Compound	Symmetry	System	Theory	Remark	Result
Hf4TiW	Amm2, No. 38	-	PBEsol+DMFT	-	max. long-lived d moment (PM state) 0.298 μ_B; largest equal-time local magnetic moment of any d shell 1.663 μ_B; m*/m_band 1.085
Zr2PdGa	P4/mmm	-	PBEsol	-	formation energy per atom -0.6 eV/atom
Cd3Hg3S4Se2	P3m1, No. 156	-	LDA	-	formation energy per atom -0.4 eV/atom
rock-salt SrTe	Fm-3m, No. 225	-	r²SCAN's bands fitted to HSE06's (with spin-orbit coupling)	-	HSE06 band gap of the underlying bands, including spin–orbit coupling 2.15 eV
YAuTe2	Amm2, No. 38	-	r²SCAN+rVV10	-	N(EF) including spin-orbit coupling 0.18 per eV per atom
LiYIn2Cl6	P2_1/c, No. 14	-	r²SCAN+rVV10	-	E above hull 20 meV atom⁻¹; cohesive energy 3.82 eV/atom; calculated density 3.43 g/cm³
delafossite CuRhO2	R-3m	Co on Rh's site	r²SCAN with HSE06 band edges	-	number of unpaired electrons (q = 0) 0.00; number of unpaired electrons (q = -1) 3
HgNi2TeO6	R3, No. 146	-	r²SCAN+U	-	electron density-of-states effective mass 0.27 m0; effective density of states in the conduction band at 300 K 3.5e+18 cm^-3; energy separation to the next conduction band of the same spin 2.59 eV; separation between the spin-up and spin-down conduction band minima 0.01 eV; mh* 2.9 m0; hole density-of-states effective mass 3.7 m0
KTlAsSe3	Pmmn, No. 59	-	r²SCAN+rVV10	-	Fermi-level density of states 0.077 per eV per atom
Y4Ga2Si5	P2/m, No. 10	-	r²SCAN	-	R(450 nm) 52 %; R(550 nm) 55 %; R(633 nm) 57 %; R(650 nm) 57 %
luzonite-type InGa3N4	-	(210) face	r²SCAN	may be polar	surface formation energy 2.3 J/m^2
Cd3Te2Se	Cc, No. 9	-	r²SCAN	-	B0 44 GPa